DFT results

| formula | symmetry | theory | result |
|---|---|---|---|
| AgPdAl2 | Fm-3m | DFT (PBEsol) | volume of the conventional unit cell 237.7 Å³; number of atoms in the cell 16 |
| silicon dioxide | I$\bar{4}$m2 | non-SCC DFTB (tight binding) | cell volume (30 atoms) 597.5 Å³ |
| Ni$_4$PdPtFe$_2$ | P4/mmm | r2SCAN meta-GGA | unit cell volume 97.43 Å³; number of formula units Z 1 |
| GaAlInSc$_2$N$_5$ | Cm | PET-OMAD-S+D3(BJ) (machine-learned potential) | volume of the unit cell 207.6 Å³; number of formula units Z 2; volume per atom 10.38 Å³ |
| PbPd$_5$ | R32 | AM05 | unit cell volume (hexagonal axes, 18 atoms) 282.0 Å³ |
| RhSrO$_6$I | P312 | HSE06 hybrid DFT | unit-cell volume (Z = 1) 125.4 Å³ |
| Sn$_{13}$Ga$_{10}$Sr$_4$ | I$\bar{4}$3m | r2SCAN meta-GGA | conventional cell volume (54 atoms) 1516 Å³ |
| InGeP | R3m | DFT (PBEsol) | unit cell volume (hexagonal axes) 198.3 Å³; number of atoms in the cell 9 |
| Co2IrSi6 | Immm | DFT-LDA | cell volume V (18 atoms) 237.3 Å³ |
| Hf$_2$CSb | P6$_3$/mmc | DFT (PBEsol) | unit cell volume (Z = 2) 135.4 Å³ |
| In5GaP5Sb | Pmm2 | GFN1-xTB (tight binding) | cell volume V 320.8 Å³; number of atoms in the cell 12 |
| BiRb$_3$ | P6$_3$/mmc | DFT (PBE) | cell volume V (8 atoms) 428.7 Å³ |
| CuAg$_7$ | Cmmm | DFT (PBEsol) | unit cell volume (Z = 2) 256.6 Å³ |
| HfTaTe6 | Pm | r2SCAN+rVV10 | unit cell volume 224.9 Å³; number of atoms in the cell 8 |
| InB$_6$N$_4$P$_3$ | Imm2 | DFT (PBEsol) | unit-cell volume 263.2 Å³; number of formula units Z 2 |
| YCuO3 | R-3c | r2SCAN meta-GGA | unit cell volume (hexagonal axes, Z = 6) 318.3 Å³ |